P4/mmm CoPt(100) on Pnnm PtO2(100); r2SCAN+rVV10 with HSE06 band edges (remark: this method failed a lab check: a barrier's change between two metals on one substrate); Φ_Bn 0.978 eV; Φ_Bp 1.14 eV
Sr3P2 (P-3m1); DFT-PBEsol; lowest Γ-point phonon frequency excluding acoustic modes (imaginary reported as negative) 106.5 1/cm; Tr(κ_L)/3 at 300 K 2.142 W m⁻¹ K⁻¹; lattice thermal conductivity perpendicular to the c axis at 300 K 2.158 W m⁻¹ K⁻¹; lattice thermal conductivity in the c direction at 300 K 2.111 W m⁻¹ K⁻¹; isotropic average of the lattice thermal conductivity tensor at 300 K in the absence of isotopic disorder 2.145 W m⁻¹ K⁻¹
ordered Hg0.5Zn0.5SnP2 (103) surface (I-42m); DFT-r2SCAN; surface energy per unit area 0.72 J/m^2
SrSb2F12 (P-1), holes; r2SCAN + spin-orbit coupling (remark: The holes are so heavy that they may hop rather than move in bands, which the calculation assumes); maximum power factor per unit relaxation time (PF/τ) at 300 K 6.4 ×10¹⁰ W/(m K² s); maximum power factor per unit relaxation time (PF/τ) at 600 K 6.8 ×10¹⁰ W/(m K² s); maximum power factor per unit relaxation time (PF/τ) at 900 K 6.6 ×10¹⁰ W/(m K² s)
AuRh4La2As3 (P-4m2), neutral missing As atom (V_{As}) (4-fold site), 30-atom cell, from the pure elements; PET-MAD-S 1.6 (machine-learned potential); ΔE_f 1.67 eV
Bi2CdYbCs2 (P-4m2); r2SCAN+rVV10; energy above hull (E_hull) 0.0 meV per atom; cohesive energy of the solid 2.40 eV atom⁻¹; calculated density 6.72 g/cm^3; heat of formation with spin-orbit effects included -0.681 eV atom⁻¹
In9Pd2La3 (Immm); DFT-r2SCAN; average atomic basin volume of lanthanum from Bader analysis 24.7 Å^3; average atomic basin volume of palladium from Bader analysis 23.0 Å^3; average atomic basin volume of indium from Bader analysis 25.3 Å^3
Mg3Cd3S2Se4 (P3m1); DFT-PBEsol; bulk modulus B_0 52 GPa
PdTeI (P42/mmc); DFT-r2SCAN; energy below which phonons contribute half of the electrical resistivity at 77 K 6.0 meV
CaYAgIn (F-43m); DFT-r2SCAN; yttrium 4d occupation number per atom 2.1; occupied Y 4d band centre relative to E_F -1.71 eV; silver 4d occupation number per atom 9.8; occupied Ag 4d band centre relative to E_F -4.82 eV; indium 5s occupation number per atom 1.4; occupied In 5s band centre relative to E_F -5.53 eV
Ba4YPd3O12 (R-3m); DFT-r2SCAN; oxygen 2p occupation number per atom 5.0; occupied O 2p band centre relative to E_F -2.27 eV
Ti2WC2 (P4/mbm); PET-MAD-S 1.6 (machine-learned potential); Voigt–Reuss–Hill shear modulus 158.3 GPa; Young's modulus (Voigt–Reuss–Hill average) 387.5 GPa; elastic stiffness c11 525.4 GPa; elastic stiffness c12 126.7 GPa; elastic stiffness c13 103.9 GPa; elastic stiffness c33 407.8 GPa
Sr2HfZrP4 (P2/m); DFT-HSE06; lowest Γ-point phonon frequency excluding acoustic modes (imaginary reported as negative) 70.81 1/cm
CoLaGe3 (I4mm); DFT-r2SCAN; plasma frequency ω_p 3.46 eV; rms Fermi velocity ⟨v_F²⟩^(1/2) 4.91 ×10⁵ m/s; product of electrical resistivity ρ and carrier mean free path λ 21.0 ×10⁻¹⁶ Ω m²; minimum unscreened plasma frequency 3.37 eV; maximum Drude plasma frequency 3.64 eV; product of bulk resistivity and mean free path (ρ_0λ) along the optimal axis 17.5 ×10⁻¹⁶ Ω m²
SnRh2Y2 (C2/c); DFT-r2SCAN; interband part of Im ε(ω) at a photon energy of 3 eV 13; interband part of Im ε(ω) at a photon energy of 5 eV 8.0
InCa3N3 (Cmcm); DFT-r2SCAN; bulk modulus B_0 79 GPa
Ga3Y7N2 (Cmmm); DFT-r2SCAN; closest Y–N contact distance 2.31 angstrom; closest Y–Ga contact distance 3.09 angstrom
Ca3RhC4 (C2/m); DFT-r2SCAN; abs. cross section per particle volume (small sphere in water, 400–700 nm) 13 μm²/μm³; abs. cross section per particle volume (small sphere in water, 700–1350 nm) 7.0 μm²/μm³
HgAsO3 (P-31m); DFT-r2SCAN; energy above hull (E_hull) 0.0 meV per atom; cohesive energy of the solid 3.43 eV atom⁻¹; calculated density 6.84 g/cm^3; heat of formation with spin-orbit effects included -1.049 eV atom⁻¹
Cs2AuIF8 (Immm); DFT-r2SCAN; cesium 5p occupation number per atom 6.0; Cs 5p-band center vs. VBM (occupied states) -6.25 eV; gold 5d occupation number per atom 8.6; Au 5d-band center vs. VBM (occupied states) -3.72 eV; iodine 5p occupation number per atom 3.0; I 5p-band center vs. VBM (occupied states) -3.07 eV
SnZn5La2 (Cmcm); DFT-r2SCAN; calculated density 6.96 g/cm^3; energy relative to competing phases 1 meV per atom; cohesive energy of the solid 2.83 eV atom⁻¹; electronic DOS g(E_F) 0.47 per eV per atom
Ge3Sn2SeTe4 (I4mm); DFT-HSE06 (remark: doubtful: the gap is so narrow that the bands may be inverted); m_h* (harmonic average over directions) 0.113 m_e
In2CS (I-42d); Boltzmann equation in r2SCAN; r2SCAN BTE coherent share of κ_lat at 300 K 0.73 %; max-to-min anisotropy ratio of the phonon thermal conductivity at 300 K from r²SCAN BTE calculations 1.11; r2SCAN BTE phonon thermal conductivity κ_ph in the direction of poorest heat conduction at 300 K 14.96 W m⁻¹ K⁻¹; mean relative phonon linewidth at 300 K (r2SCAN) 0.7 %; average lattice thermal conductivity at 300 K (r2SCAN) 15.53 W m⁻¹ K⁻¹
zircon-type HfSiO4 (100)/CaFe2O4-type SrIn2O4 (100) interface; r2SCAN+rVV10 with HSE06 band edges; hole barrier from HfSiO4 into SrIn2O4 -0.51 eV; electron barrier from SrIn2O4 into HfSiO4 3.29 eV
Tb2AuAl6Si4 (R-3m); DFT-r2SCAN; DOS at the Fermi level 0.22 per eV per atom
α-tin (Fd-3m); r2SCAN + spin-orbit coupling (remark: The undoped crystal's own electrons and holes change the coefficient by 10 μV/K or more up to 10¹⁹ per cm³ at 300 K, up to 10²⁰ at 600 K and up to 10²⁰ at 900 K, and the second set's often at heavier doping and lower temperature too. Those values, of which some even have their sign reversed, hang on the overlap, and on giving electrons and holes the same relaxation time. r2SCAN can close a real gap. HSE06 gives these bands no gap); thermoelectric power of the undoped crystal at 300 K -67 μV K⁻¹; thermoelectric power of the undoped crystal at 600 K -87 μV K⁻¹; thermoelectric power of the undoped crystal at 900 K -93 μV K⁻¹
AlBa3N3 (P-1); DFT-HSE06; calculated band-gap energy 2.27 eV
Tl3USb2Se6 (C2/m); r2SCAN+rVV10; maximum sphere-projected spin moment 2.60 Bohr magnetons
Sn2CoLa6 (P-62m), -1.5% biaxial strain in the (0001) plane; r2SCAN+rVV10; density of states within about 0.2 eV of the Fermi energy 1.223 states/eV per atom; elastic strain energy 3.435 meV per atom; mean biaxial stress (tension positive) -1.200 GPa
SnIr2LaP (P4/nmm); DFT-r2SCAN; zz component of the La electric-field-gradient tensor in its principal axis system -3.95 ×10²¹ V/m²; η of the EFG at La 0.00; magnitude of the La quadrupole coupling constant 19.7 MHz; highest zero-field quadrupole resonance frequency of the La nuclei 4.22 MHz; zz component of the Sn electric-field-gradient tensor in its principal axis system -3.55 ×10²¹ V/m²; η of the EFG at Sn 0.00
Ga2Au4TiSc (P4/mmm); DFT-r2SCAN; reflectivity (450 nm) 49 %; reflectivity (550 nm) 57 %; reflectivity (633 nm) 62 %; reflectivity (650 nm) 63 %
SrTcO3 (Pnma); DFT-r2SCAN; m_e* 0.55 m_e